First-principles data

La-Ni-Au compound LaNi4Au [F-43m, cubic], Mössbauer hyperfine parameters of 197Au | r2SCAN | quadrupole splitting (Au): 0.00 mm/s
Mg-Zr-Pd-Au compound MgZrPdAu [F-43m, cubic], Mössbauer hyperfine parameters of 197Au | r2SCAN | quadrupole splitting (Au): 0.00 mm/s